At the r2SCAN+rVV10 level, NaCmTe2 [No. 166] shows a mean Bader charge (Na) of 0.86 e, a mean Bader charge (Cm) of 1.66 e and a mean Bader charge (Te) of -1.26 e.
At the r2SCAN level, Nb4Pd4Pt3 [No. 12] shows a mean Bader charge (Nb) of 1.25 e, a mean Bader charge (Pd) of -0.51 e and a mean Bader charge (Pt) of -0.99 e.
According to r2SCAN+rVV10, Sr4ZnN [C2/m] has a mean Bader charge (Sr) of 0.90 e, a mean Bader charge (Zn) of -1.55 e and a mean Bader charge (N) of -2.07 e.
According to r2SCAN, CdFePa2O8 [No. 82] has a mean Bader charge (Cd) of 1.38 e, a mean Bader charge (Fe) of 1.87 e, a mean Bader charge (Pa) of 3.03 e and a mean Bader charge (O) of -1.16 e.